We ran r2SCAN+rVV10 on C16H18ClNO (P-1) and found that its main component V_zz of the EFG tensor at O is -18.4 ×10²¹ V/m², its O-site field-gradient asymmetry parameter is 0.42, its O quadrupolar coupling magnitude is 11.4 MHz, its frequency of the uppermost O NQR line is 3.31 MHz, its main component V_zz of the EFG tensor at N is -7.95 ×10²¹ V/m² and its N-site field-gradient asymmetry parameter is 0.11.

We ran DFT-r2SCAN on the La-Au compound La5Au3 (C2/m) and found that its total spin magnetic moment with spin-orbit coupling is 0.43 μB per formula unit.

We ran AM05 on the V-Mo compound V5Mo2 (I4/mmm) (at p = 10 GPa) and found that its DOS near E_F (about ±0.2 eV) is 1.138 states/eV per atom.

When CsMnCr(CN)6 (F-43m) is calculated with DFT-r2SCAN (remark: has imaginary modes; without LO-TO splitting), the highest Γ-point phonon frequency is 2202 cm^-1.

When MgZnSi2P4 (I-4) is calculated with DFT-r2SCAN, the effective mass of electrons in the (001) plane is 0.30 m0 and the effective electron mass in the c direction is 0.57 m0.

We ran DFT-r2SCAN on the U-Mn-Ga compound UMnGa5 (P4/mmm) and found that its main component V_zz of the EFG tensor at Mn is -0.90 ×10²¹ V/m², its Mn-site field-gradient asymmetry parameter is 0.00, its Mn quadrupolar coupling magnitude is 7.20 MHz and its frequency of the uppermost Mn NQR line is 2.16 MHz.

When the Fe-Co-Ga compound Fe2Co5Ga (P4/mmm) is calculated with DFT-PBEsol, the net magnetic moment μ is 1.60 μB per atom.

We ran r2SCAN + spin-orbit coupling on In5S5Br (Pmn21) and found that its σ_a/τ (undoped, 900 K) is 0.0029 ×10¹⁸ per Ω m s, its conductivity-to-relaxation-time ratio (undoped, b direction, 900 K) is 0.00082 ×10¹⁸ per Ω m s and its undoped electrical conductivity over relaxation time along the c axis at 900 K is 0.0019 ×10¹⁸ per Ω m s.

We ran r2SCAN shifted to the HSE06 gap on cesium dysprosium molybdenum oxide (CsDyMo2O8) (P2/c) and found that its refractive index (589 nm, 12° from c) is 1.99, its b-axis refractive index at 589 nm is 2.02 and its 589 nm refractive index along an indicatrix axis inclined at 15° to a is 2.02.

When hafnium titanium nitride (HfTi3N2) (Amm2) is calculated with DFT-r2SCAN, the imaginary part of the dielectric constant due to interband transitions at 0.5 eV is 30, the imaginary part of the dielectric constant due to interband transitions at 0.75 eV is 28, the imaginary part of the dielectric constant due to interband transitions at 1 eV is 26, the imaginary part of the dielectric constant due to interband transitions at 1.25 eV is 21, the imaginary part of the dielectric constant due to interband transitions at 1.5 eV is 17 and the imaginary part of the dielectric constant due to interband transitions at 2 eV is 18.

When n-type carriers in Cu2ZnGeSe2S2 (Fmm2) is calculated with HSE06 + spin-orbit coupling, the maximum power factor per unit relaxation time (PF/τ) for Seebeck magnitudes ≥ 100 μV/K at 300 K is 1.9 ×10¹⁰ W/(m K² s) and the maximum power factor per unit relaxation time (PF/τ) for Seebeck magnitudes ≥ 100 μV/K at 600 K is 13 ×10¹⁰ W/(m K² s).

When HfPd7 (I4/mmm) is calculated with DFT-r2SCAN, the cell volume per atom is 15.4 Å3/atom.

We ran r2SCAN+rVV10 on CmSI (R-3m) and found that its absolute local spin moment on curium including SOC is 6.51 Bohr magnetons.

When cubic antiperovskite Ca3AuN is calculated with DFT-r2SCAN, the minimum optical phonon frequency at q = 0 is 70 cm^-1 and the ω_max(Γ) without LO-TO splitting is 331 cm^-1.

When YSH (P-6m2) ((11-20)-plane biaxial strain: +0.8%) is calculated with PBEsol on HSE06 bands + spin-orbit coupling, the one-third of the trace of the electron mobility tensor at 300 K is 241.8 cm²/Vs, the average electron mobility μ_e parallel to the strain plane at 300 K is 218.0 cm²/Vs, the out-of-plane component of the electron mobility μ_n under in-plane strain (300 K) is 289.4 cm²/Vs, the directionally averaged hole mobility at 300 K is 282.3 cm²/Vs, the hole mobility at 300 K averaged over directions in the strained plane is 240.8 cm²/Vs and the mobility of holes along the normal to the strained plane at T = 300 K is 365.4 cm²/Vs.

When the (001) surface plane of Mg-Rh compound Mg2Rh (I4/mmm) (top layer Mg, then Rh) is calculated with DFT-r2SCAN, the change in distance of the outermost Mg atoms from the slab midplane on relaxation is 0.01 Å.